Bi2Ge2S5 [Pnma] by r²SCAN+rVV10 → conventional cell volume 839.9 Å³, number of formula units Z 4
Zr5CuSn3 [No. 193] by r2SCAN → conventional cell volume 380.7 Å³, number of atoms in the cell 18